Formula  Symmetry  System  Theory  ħω_p (Drude) [eV]
Bi2AuNi  P-3m1  -  r2SCAN+rVV10, from the optical spectrum  5.78
PbHg5  Pmmn  wavelength: 532, thickness: 10  PBEsol, from the optical spectrum  6.69